We ran r²SCAN+rVV10 on C15H19AuClN3O [P2_1] and found that its electric field gradient (EFG) Vzz at oxygen nuclei is -17.9 ×10²¹ V/m², its η of the EFG at O is 0.41, its size of the O NMR quadrupolar coupling CQ is 11.1 MHz, its highest pure quadrupole resonance frequency of oxygen is 3.22 MHz, its electric field gradient (EFG) Vzz at chlorine nuclei is 14.9 ×10²¹ V/m² and its η of the EFG at Cl is 0.07. We ran DFT (r2SCAN) on SrGaAsO [P6_3mc] and found that its electric field gradient (EFG) Vzz at oxygen nuclei is 6.21 ×10²¹ V/m², its η of the EFG at O is 0.00, its size of the O NMR quadrupolar coupling CQ is 3.84 MHz and its highest pure quadrupole resonance frequency of oxygen is 1.15 MHz. When C14H10MnN6O4 [Cc] is calculated with r²SCAN+rVV10, the electric field gradient (EFG) Vzz at manganese nuclei is 1.84 ×10²¹ V/m², the η of the EFG at Mn is 0.21, the size of the Mn NMR quadrupolar coupling CQ is 14.7 MHz and the highest pure quadrupole resonance frequency of manganese is 4.37 MHz. We ran DFT (r2SCAN) on intermetallic TiPd8Al2 [C2/m] and found that its electric field gradient (EFG) Vzz at titanium nuclei is -1.61 ×10²¹ V/m², its η of the EFG at Ti is 0.43, its size of the Ti NMR quadrupolar coupling CQ is 9.59 MHz, its highest pure quadrupole resonance frequency of titanium is 2.02 MHz, its electric field gradient (EFG) Vzz at aluminum nuclei is -1.09 ×10²¹ V/m² and its η of the EFG at Al is 0.72. We ran DFT (r2SCAN) on CsBa(BH4)3 [P21212] and found that its electric field gradient (EFG) Vzz at cesium nuclei is 3.17 ×10²¹ V/m², its η of the EFG at Cs is 0.96, its size of the Cs NMR quadrupolar coupling CQ is 0.263 MHz, its highest pure quadrupole resonance frequency of cesium is 0.051 MHz, its electric field gradient (EFG) Vzz at barium nuclei is 1.74 ×10²¹ V/m² and its η of the EFG at Ba is 0.77. When intermetallic Sr2AgAl7 [P4mm] is calculated with DFT (r2SCAN), the electric field gradient (EFG) Vzz at silver nuclei is -7.03 ×10²¹ V/m² and the η of the EFG at Ag is 0.00. When intermetallic Sr3Pd2Zn3 [Cmcm] is calculated with DFT (r2SCAN), the electric field gradient (EFG) Vzz at palladium nuclei is -3.55 ×10²¹ V/m², the η of the EFG at Pd is 0.84, the size of the Pd NMR quadrupolar coupling CQ is 56.7 MHz and the highest pure quadrupole resonance frequency of palladium is 15.4 MHz. We ran DFT (r2SCAN) on ordered Sn0.5Si0.5F3 [Fm-3m] and found that its electric field gradient (EFG) Vzz at tin nuclei is 0.00 ×10²¹ V/m², its electric field gradient (EFG) Vzz at silicon nuclei is 0.00 ×10²¹ V/m², its electric field gradient (EFG) Vzz at fluorine nuclei is 14.3 ×10²¹ V/m² and its η of the EFG at F is 0.00.